Calculated properties

When Sr3PbTe4 (No. 166) (temperature: 600, bands: hse06, doping: 21) is calculated with Boltzmann transport with scattering in proportion to the density of states (r²SCAN's bands fitted to HSE06's, with spin-orbit coupling), the Seebeck coefficient at 600 K and a hole concentration of 10²¹ cm⁻³ with a scattering rate proportional to the density of states is 4 μV/K.
We ran Boltzmann transport with scattering in proportion to the density of states (r²SCAN's bands fitted to HSE06's, with spin-orbit coupling) on Mg4SiS6 (No. 9) and found that its Seebeck coefficient at 600 K and a hole concentration of 10²¹ cm⁻³ with a scattering rate proportional to the density of states is 90 μV/K.